First-principles data

With r²SCAN, we obtain for rhombohedral InHf₃F₁₅ [R3̄c] a vib. entropy (50 K) of 30 J/(mol K), a vib. entropy (100 K) of 110 J/(mol K), a vib. entropy (200 K) of 285 J/(mol K), a vib. entropy (298 K) of 431 J/(mol K), a vib. entropy (600 K) of 730 J/(mol K) and a vib. entropy (1000 K) of 963 J/(mol K).